Simulation summary

Within PBE0, the nitrogen-calcium pair (NO–CaHf) in monoclinic hafnium(IV) oxide (space group P2<sub>1</sub>/c) (remark: the host may rearrange around Ca_Hf(0); the host may rearrange around N_O(+3)) is found to have a binding energy for Ca<sub>Hf</sub> (q = 0) + N<sub>O</sub> (q = +3) -> (Ca<sub>Hf</sub>-N<sub>O</sub>) (q = +3) (positive = bound) of 2.47 eV.